tetragonal CuIrNb₂Ti₂ (P4/mmm, no. 123) by HSE06 -> unit cell volume 94.51 Å³, number of atoms in the cell 6
trigonal CdPbTeO₆ (P321, no. 150) by r2SCAN -> unit cell volume (Z = 3) 352.1 Å³
wurtzite GaP (P6₃mc, no. 186) by LDA -> unit-cell volume (Z = 2) 80.26 Å³
triclinic Ti₃S₄F (P1, no. 1) by r2SCAN+rVV10 -> unit-cell volume 1215 Å³, number of atoms in the cell 72
chalcopyrite SnBeAs₂ by r2SCAN -> unit cell volume (Z = 4) 356.3 Å³
monoclinic AgHfY (P2₁/m, no. 11) by r2SCAN -> unit-cell volume (Z = 2) 139.9 Å³
hexagonal MoHfC₂ (P6₃/mmc, no. 194) by r2SCAN+SOC -> cell volume V 89.38 Å³, number of formula units Z 2
trigonal BeSiN₂ (P3m1, no. 156) by r2SCAN -> unit cell volume 33.64 Å³, number of atoms in the cell 4
Ti3Se4 (P63/m) by r2SCAN -> unit cell volume (Z = 2) 305.3 Å³, volume per atom 21.81 Å³
RhCoCu4Al6 (P2/m) by SevenNet-l3i5 (machine-learned potential) -> unit cell volume (12 atoms) 164.6 Å³
cubic La₂Sb₃ (I-43d, no. 220) by PBE -> unit cell volume 1358 Å³, number of formula units Z 8
monoclinic ordered In₀.₇₅Ga₀.₂₅S (Cm, no. 8) by r2SCAN -> volume of the unit cell (32 atoms) 838.4 Å³, volume per atom 26.20 Å³